Crystal, Symmetry, Method, Remark, Result
NbVO5, Cm, PET-OMAD-S (machine-learned potential), -, volume of the unit cell 181.9 Å³; number of formula units Z 2
ZrTiB4, Immm, DFT (LDA), -, volume of the unit cell 108.9 Å³; number of atoms in the cell 12
Ca2InNi2, Immm, PET-OMat-S (machine-learned potential), -, volume of the unit cell (Z = 2) 211.4 Å³; volume per atom 21.14 Å³
RuPt3, Pm-3m, DFT (PBEsol), -, volume of the unit cell (Z = 1) 58.31 Å³; volume per atom 14.58 Å³
stibiocolumbite (NbSbO4), -, DFT (r2SCAN), -, volume of the unit cell (Z = 4) 327.1 Å³
NaZnBi6, R-3m, DFT (r2SCAN), -, volume of the unit cell (hexagonal axes) 1617 Å³; number of atoms in the cell 48; volume per atom 33.69 Å³
Ag2FeCuP2O8, P-4, PET-OMat-S (machine-learned potential), doubtful: it relaxed to a cell whose proportions differ from the given one's by over 8%, volume of the unit cell (14 atoms) 199.9 Å³
In3Ga2P3As2, Imm2, GAM, -, volume of the unit cell 513.3 Å³; number of formula units Z 2
Sr5MgO6, C2/m, DFT (PBEsol), -, volume of the unit cell (Z = 2) 374.9 Å³
NaH3SO5, Cc, MACE-MPA-0 (machine-learned potential), -, volume of the unit cell 460.2 Å³; number of atoms in the cell 40
Sr7Bi16HgO48, P-31m, hybrid DFT (HSE06), -, volume of the unit cell (72 atoms) 1134 Å³
TlSbPBr, R3m, DFT (PBEsol), -, "volume of the unit cell (hexagonal axes, 12 atoms) 329.4 Å³"
BaPbF6, R-3, DFT (r2SCAN), -, volume of the unit cell (hexagonal axes) 358.9 Å³; number of formula units Z 3
Hg2PBr, R3m, PBE+D3(BJ), -, "volume of the unit cell (hexagonal axes, 12 atoms) 357.7 Å³"
TcBe22, Fd-3m, DFT (r2SCAN), -, volume of the unit cell 1516 Å³; number of formula units Z 8
Mg2Rh2PdSn4, P3m1, DFT (r2SCAN), -, volume of the unit cell 186.8 Å³; number of atoms in the cell 9; volume per atom 20.76 Å³
Ta2NbC2Si, I4mm, MS0, -, volume of the unit cell 167.4 Å³; number of formula units Z 2; volume per atom 13.95 Å³
(H3O)Na3(UO2)2(SeO3)4·H2O, P-1, r2SCAN+rVV10, -, volume of the unit cell (Z = 2) 846.7 Å³
CaCoRuP2, F222, PET-OMat-S (machine-learned potential), -, volume of the unit cell 306.4 Å³; number of formula units Z 4; volume per atom 15.32 Å³
Pb3Ge3WO12, R3, CHGNet 0.3.0 (machine-learned potential), -, "volume of the unit cell (hexagonal axes, Z = 3) 1033 Å³"
Gd3FeO6, Cmc21, DFT (r2SCAN), -, volume of the unit cell (Z = 4) 554.8 Å³
AlCu, I41/amd, DFT (LDA), -, volume of the unit cell 101.4 Å³; number of formula units Z 4
CdZnS2, P3m1, DFT (PBEsol), -, volume of the unit cell 87.28 Å³; number of formula units Z 1
HfZrSnSe6, P3m1, PBE+D3(BJ), -, volume of the unit cell (Z = 1) 223.5 Å³; volume per atom 24.83 Å³
KYCuO3, Imm2, PET-OMAD-S (machine-learned potential), -, volume of the unit cell (12 atoms) 157.6 Å³
ordered Al0.75In0.25P, Cm, DFT (PBEsol), -, volume of the unit cell 344.7 Å³; number of atoms in the cell 16
MnFe4Se4, P-43m, DFT (r2SCAN), -, volume of the unit cell (Z = 1) 185.7 Å³
Sc5GeS5, C2/m, DFT (r2SCAN), -, volume of the unit cell (22 atoms) 436.7 Å³; volume per atom 19.85 Å³
ordered In0.5Ga0.5As0.5Sb0.5, Pmn21, SevenNet-0 (machine-learned potential), -, volume of the unit cell 236.3 Å³; number of atoms in the cell 8
LaIn2, Imma, DFT (r2SCAN), -, volume of the unit cell 341.7 Å³; number of atoms in the cell 12; volume per atom 28.47 Å³
W2TiSiC4, P3m1, DFT (r2SCAN), -, volume of the unit cell 97.82 Å³; number of formula units Z 1; volume per atom 12.23 Å³
NbGaGe, Fdd2, DFT (r2SCAN), -, volume of the unit cell 390.7 Å³; number of atoms in the cell 24